Computed values

Formula, Symmetry, System, Theory, DMFT-calculated dc resistivity in the PM phase at 600 K [uOhm cm], S(600 K) from paramagnetic DMFT [μV K⁻¹]
Ti2MnFe3, P63/mmc, "j: 1.2, double counting: fixed, bands: r2scan, kelvin: 600", "r2SCAN+DMFT at 600 K with J = 1.2 eV and a fixed double counting, paramagnetic, with an assumed rate for phonons", 134, -1